r²SCAN run on cubic Br3CsSn finished: cell volume (Z = 1) = 199.5 Å³, volume per atom = 39.89 Å³
PET-OMat-S (machine-learned potential) run on CoNiPdPt3Si6 in Pm, monoclinic finished: cell volume V (12 atoms) = 164.2 Å³
r²SCAN run on Ag2CuSn in Pmn2_1, orthorhombic finished: unit cell volume (Z = 2) = 138.3 Å³
PET-OMat-S (machine-learned potential) run on NiO in R-3m, rhombohedral finished: unit-cell volume (hexagonal axes, 6 atoms) = 56.58 Å³, volume per atom = 9.429 Å³
PBE run on NiSi2 in Fm-3m, cubic finished: volume of the unit cell = 162.1 Å³, number of atoms in the cell = 12
r²SCAN run on Ga2S4Zn in P-42m, tetragonal finished: volume of the unit cell = 145.1 Å³, number of atoms in the cell = 7
r²SCAN+SOC run on Al3BaPt2Sr in Cm, monoclinic finished: unit-cell volume (Z = 2) = 324.0 Å³
MACE-MPA-0 (machine-learned potential) run on Ta2NbSiC4 in P3m1 finished: volume of the unit cell (8 atoms) = 106.3 Å³, volume per atom = 13.28 Å³
optB88-vdW run on CsRbSe2 in Pmc2_1, orthorhombic finished: unit cell volume = 285.7 Å³, number of formula units Z = 2, volume per atom = 35.72 Å³
PBEsol run on BeMg3Te4 in I-42m, tetragonal finished: cell volume (Z = 2) = 482.6 Å³
r²SCAN+rVV10 run on BaBiI in I4/mmm, tetragonal finished: volume of the unit cell = 461.8 Å³, number of atoms in the cell = 12
r²SCAN+D4 run on ScOI in C2/m finished: unit cell volume = 540.7 Å³, number of atoms in the cell = 24